First-principles data

EuH2 in Pnma, no. 62 was studied in DFT-r2SCAN, where its first-neighbor distance r(Eu–H) equals 2.34 Å. K4LiNp3O12 in I4/mmm, no. 139 was studied in r2SCAN+U, where its first-neighbor distance r(Np–O) equals 1.88 Å, its first-neighbor distance r(Li–O) equals 2.37 Å and its first-neighbor distance r(K–O) equals 3.01 Å. YNiSb in P6_3mc, no. 186 was studied in DFT-r2SCAN, where its first-neighbor distance r(Ni–Sb) equals 2.64 Å and its first-neighbor distance r(Y–Ni) equals 2.80 Å. CaAg3Al3 in P21/m was studied in DFT-r2SCAN, where its first-neighbor distance r(Ag–Al) equals 2.59 Å and its first-neighbor distance r(Ca–Ag) equals 3.03 Å. Within r2SCAN+rVV10, C11H8O3 in C2/c, no. 15 is found to have a first-neighbor distance r(C–H) of 1.08 Å and a first-neighbor distance r(C–O) of 1.21 Å. YVO4 in Cmcm, no. 63 was studied in DFT-r2SCAN, where its first-neighbor distance r(V–O) equals 1.67 Å and its first-neighbor distance r(Y–O) equals 2.25 Å. Within r2SCAN+U, Sr2Mn2CmO7 in I4mm, no. 107 is found to have a first-neighbor distance r(Mn–O) of 1.89 Å, a shortest Cm–O bond length of 2.30 Å and a first-neighbor distance r(Sr–O) of 2.42 Å. CaPt2O6 in P-31m, no. 162 was studied in DFT-r2SCAN, where its first-neighbor distance r(Pt–O) equals 1.97 Å and its first-neighbor distance r(Ca–O) equals 2.36 Å. BaSnS3 in Cmcm, no. 63 was studied in r2SCAN+rVV10, where its first-neighbor distance r(Sn–S) equals 2.56 Å and its first-neighbor distance r(Ba–S) equals 3.13 Å. TlNpCl5 in C2/c, no. 15 was studied in r2SCAN+rVV10, where its first-neighbor distance r(Np–Cl) equals 2.54 Å and its first-neighbor distance r(Tl–Cl) equals 3.18 Å. In2NpI4Br2 in C2/m was studied in r2SCAN+U, where its first-neighbor distance r(Np–Br) equals 2.74 Å, its first-neighbor distance r(Np–I) equals 3.02 Å and its first-neighbor distance r(In–Br) equals 3.33 Å. Within DFT-r2SCAN, MgCrTeO6 in P-31c, no. 163 is found to have a first-neighbor distance r(Te–O) of 1.93 Å, a first-neighbor distance r(Cr–O) of 1.95 Å and a first-neighbor distance r(Mg–O) of 2.04 Å. MgScO(BO3) in Pmc21 was studied in DFT-r2SCAN, where its first-neighbor distance r(B–O) equals 1.36 Å, its first-neighbor distance r(Sc–O) equals 1.95 Å and its first-neighbor distance r(Mg–O) equals 2.00 Å. TiVMo6 in P4/mmm, no. 123 was studied in DFT-r2SCAN, where its smallest molybdenum–molybdenum separation d_min equals 2.69 Å, its first-neighbor distance r(V–Mo) equals 2.69 Å and its first-neighbor distance r(Ti–Mo) equals 2.72 Å. Within r2SCAN+rVV10, C8H9NO in P-1, no. 2 is found to have a first-neighbor distance r(H–N) of 1.03 Å, a first-neighbor distance r(C–H) of 1.08 Å, a first-neighbor distance r(C–O) of 1.24 Å and a smallest carbon–carbon separation d_min of 1.39 Å. C2H7NS in Cc, no. 9 was studied in r2SCAN+rVV10, where its first-neighbor distance r(H–N) equals 1.05 Å, its first-neighbor distance r(C–H) equals 1.09 Å and its first-neighbor distance r(C–S) equals 1.82 Å. Within r2SCAN+rVV10, Ca2AlO3Cl in P4/nmm, no. 129 is found to have a first-neighbor distance r(Al–O) of 1.79 Å, a first-neighbor distance r(Ca–O) of 2.25 Å and a first-neighbor distance r(Ca–Cl) of 2.85 Å. Within r2SCAN+rVV10, TlBa2YS5 in Cmc2_1, no. 36 is found to have a first-neighbor distance r(Tl–S) of 2.45 Å, a first-neighbor distance r(Y–S) of 2.65 Å and a first-neighbor distance r(Ba–S) of 3.13 Å. Sc3HfIr4 in I4/mmm was studied in DFT-r2SCAN, where its first-neighbor distance r(Hf–Ir) equals 2.79 Å and its first-neighbor distance r(Sc–Ir) equals 2.79 Å. LiGa(PO4)F in P-1, no. 2 was studied in DFT-r2SCAN, where its first-neighbor distance r(P–O) equals 1.52 Å, its first-neighbor distance r(Ga–O) equals 1.90 Å and its first-neighbor distance r(Li–F) equals 1.90 Å. Within DFT-r2SCAN, Ca5Cu6O12 in P2/c, no. 13 is found to have a first-neighbor distance r(Cu–O) of 1.82 Å and a first-neighbor distance r(Ca–O) of 2.30 Å. Within r2SCAN+rVV10, KAgBr4 in C2/c is found to have a first-neighbor distance r(Ag–Br) of 2.45 Å and a first-neighbor distance r(K–Br) of 3.40 Å. ErPdSi in Pmmn, no. 59 was studied in DFT-r2SCAN, where its first-neighbor distance r(Pd–Si) equals 2.49 Å, its first-neighbor distance r(Er–Pd) equals 2.86 Å and its first-neighbor distance r(Er–Si) equals 2.94 Å. LuCuAs2 in P4/nmm was studied in DFT-r2SCAN, where its first-neighbor distance r(Cu–As) equals 2.49 Å, its smallest arsenic–arsenic separation d_min equals 2.71 Å and its first-neighbor distance r(Lu–As) equals 2.89 Å. Within DFT-r2SCAN, Pd2Pt5Sb in Pbam is found to have a first-neighbor distance r(Pd–Sb) of 2.77 Å, a first-neighbor distance r(Pt–Sb) of 2.78 Å and a smallest platinum–platinum separation d_min of 2.79 Å. Tl2CeMgSe4 in P2/m, no. 10 was studied in r2SCAN+rVV10, where its first-neighbor distance r(Mg–Se) equals 2.80 Å, its first-neighbor distance r(Ce–Se) equals 2.81 Å and its first-neighbor distance r(Tl–Se) equals 3.24 Å. Within r2SCAN+rVV10, C6H4Cl2N2O2 in P21/c is found to have a first-neighbor distance r(H–N) of 1.01 Å, a first-neighbor distance r(C–H) of 1.08 Å, a first-neighbor distance r(O–N) of 1.24 Å, a first-neighbor distance r(C–N) of 1.34 Å, a smallest carbon–carbon separation d_min of 1.37 Å and a first-neighbor distance r(C–Cl) of 1.72 Å. CsCuBrF2 in Cmcm, no. 63 was studied in r2SCAN+U, where its first-neighbor distance r(Cu–F) equals 1.81 Å, its first-neighbor distance r(Cu–Br) equals 2.83 Å and its first-neighbor distance r(Cs–F) equals 2.97 Å. Within DFT-r2SCAN, Y2Ir3Cu in R-3m, no. 166 is found to have a first-neighbor distance r(Ir–Cu) of 2.58 Å and a first-neighbor distance r(Y–Ir) of 3.00 Å. Lu2HgO4 in C2/m, no. 12 was studied in DFT-r2SCAN, where its first-neighbor distance r(Hg–O) equals 1.99 Å and its first-neighbor distance r(Lu–O) equals 2.16 Å. Within DFT-r2SCAN, Pt3B2 in R-3c, no. 167 is found to have a first-neighbor distance r(Pt–B) of 2.16 Å. Li3MnV4O12 in P1, no. 1 was studied in r2SCAN+U, where its first-neighbor distance r(V–O) equals 1.64 Å, its first-neighbor distance r(Li–O) equals 1.93 Å and its first-neighbor distance r(Mn–O) equals 2.10 Å.